We ran r2SCAN+U on Sr2U2O7 (Imma) and found that its average Bader volume per Sr atom is 17.9 Å3, its average Bader volume per U atom is 15.6 Å3 and its average Bader volume per O atom is 15.8 Å3.

We ran PET-OMat-S+D3(BJ) (machine-learned potential) on a substitutional antimony impurity at the phosphorus site (8-fold site) in Sr2HgP2 (Cmc21) (1 in every 12 substituted) and found that its ΔE_sub is 0.37 eV.

We ran r2SCAN meta-GGA on Y2Ge3 (Fmmm) and found that its incompressibility is 76 GPa.

We ran r2SCAN meta-GGA on VCo3Zn2 (Cmmm) and found that its shear modulus G is 93.1 GPa, its tensile modulus is 235 GPa, its Poisson's ratio is 0.26, its mass density is 8.49 g/cc, its bulk modulus −V(∂P/∂V) is 165 GPa and its universal anisotropy factor A_U is 0.89.

When ZrTi2Cu (P4/mmm) is calculated with r2SCAN meta-GGA, the nearest-neighbour bond length d(Ti–Cu) is 2.68 Å and the nearest-neighbour bond length d(Zr–Ti) is 3.02 Å.

We ran HISS on MnZn2N3(110) surface (Cmc21) (9.4-Å-thick slab) (remark: not the ground state) and found that its magnetic moment is 0.33 Bohr magnetons per atom.

When tetragonal HfO2 is calculated with r2SCAN meta-GGA, the mass density is 10.50 g/cc, the signed distance to the hull of all other phases (positive above) is 48 meV atom⁻¹ and the cohesive energy per atom is 7.77 eV atom⁻¹. As measured, HfO2 (monoclinic, P21/c) has a cohesive energy of 7.6959 eV per atom (0 K). As measured, HfO2 (phase not stated) has a density of 10.1 g/cm³.

When Ag2In4Sn (Cm) is calculated with r2SCAN meta-GGA, the worst-axis resistivity scaling figure of merit ρ_0 × λ is 22.8 ×10⁻¹⁶ Ω m².

When C54 TiSi2 (at 600 kelvin) is calculated with r2SCAN meta-GGA, the 50% thermal conductivity accumulation frequency is 155 cm-1 and the 90% thermal conductivity accumulation frequency is 292 cm-1.

When In2Ga2BAs5 (C2) is calculated with DFT (PBEsol) (remark: doubtful: it relaxed to a cell whose proportions differ from the given one's by over 8%), the calculated band gap is 0.00 eV.

When K2ScGaF6 (Fm-3m) is calculated with r2SCAN meta-GGA, the energy above the convex hull is 166 meV atom⁻¹, the cohesive energy per atom is 4.58 eV atom⁻¹ and the mass density is 2.92 g/cc.

We ran r2SCAN+rVV10 on melt-quenched amorphous SiTeS (atomic ratio Si:Te:S = 15:50:35) (remark: a learned potential made the glass; the alloy has partly unmixed) and found that its ρ is 4.11 g/cc.

When MgIn2VO6 (P1) is calculated with r2SCAN+U, the elastic modulus c45 is -3.3 GPa, the elastic modulus c46 is -0.2 GPa and the elastic modulus c56 is -9.7 GPa.

When 3R-AgFeO2 is calculated with r2SCAN+U, the average spin moment per Fe atom including induced moments is 5 Bohr magnetons.

We ran HSE06 hybrid DFT on Cs2CoNbS4 (P-1) and found that its calculated direct gap E_g^dir is 2.46 eV.

We ran r2SCAN meta-GGA on PbEr2S4 (Pnma) (remark: without LO-TO splitting) and found that its maximum zone-center phonon frequency (no LO-TO splitting) is 338 cm-1.

When TiCoRhCu (Pmmm) is calculated with r2SCAN meta-GGA, the imaginary part of the interband dielectric function at 3 eV is 20 and the imaginary part of the interband dielectric function at 5 eV is 7.8.

When Mg vacancy in CaMg2N2 (P-3m1) (in the growth that favours it most) is calculated with r2SCAN with HSE06 band edges, the E_f(q = +3, E_F = E_VBM) is 2.78 eV, the E_f(q = -1, E_F = E_VBM) is 3.92 eV and the E_f(q = -2, E_F = E_VBM) is 5.01 eV.

When Pu2OBr8 (Immm) is calculated with r2SCAN+rVV10, the oxygen electric field gradient (V_zz) is 3.58 ×10²¹ V/m², the electric field gradient asymmetry η at the oxygen nucleus is 0.54, the magnitude of e²qQ/h at the O site is 2.21 MHz and the highest NQR transition frequency for O is 0.632 MHz.

When amorphous As13Se58S29 is calculated with r2SCAN+rVV10 (remark: a learned potential made the glass; this method failed its lab check; its conductivities tend to be low), the vibrational thermal conductivity at 100 K in the Allen–Feldman model is 0.121 W/m-K, the vibrational thermal conductivity at 150 K in the Allen–Feldman model is 0.127 W/m-K, the vibrational thermal conductivity at 200 K in the Allen–Feldman model is 0.129 W/m-K, the vibrational thermal conductivity at 250 K in the Allen–Feldman model is 0.130 W/m-K, the vibrational thermal conductivity at 400 K in the Allen–Feldman model is 0.131 W/m-K and the vibrational thermal conductivity at 500 K in the Allen–Feldman model is 0.131 W/m-K.

We ran r2SCAN+rVV10 on InSbO3 (R-3) and found that its elastic modulus c15 is 2.8 GPa.

When ordered BiTe0.5S2.5 (Cmcm) is calculated with r2SCAN+D4, the atomic volume is 30.6 Å3/atom.

When melt-quenched amorphous GeSbTe (atomic ratio Ge:Sb:Te = 38.1:9.5:52.4) is calculated with r2SCAN+rVV10 (remark: a learned potential made the glass; its conductivities tend to be high), the k_min(300 K) in the Cahill-Pohl model is 0.28 W/m-K, the high-T Cahill-Watson-Pohl minimum thermal conductivity is 0.29 W/m-K, the v_L is 2.50 km/s and the transverse speed of sound is 1.33 km/s.

When a substitutional fluorine impurity at the tellurium site in YCuTeS (P21/c) is calculated with HSE06 hybrid DFT (remark: further charges may be stable), the transition level ε(+1/−1) measured from the VBM is 1.04 eV and the transition level ε(+1/−1) measured down from the CBM is 0.09 eV.